Calculated properties

HoPS [Pnma, no. 62] by DFT (r2SCAN) → r.m.s. amplitude of vibration of sulfur parallel to the a axis at 298 K 0.072 Å, √⟨u_b²⟩ of S at 298 K 0.071 Å, root mean square atomic displacement (S, ∥ c, 298 K) 0.077 Å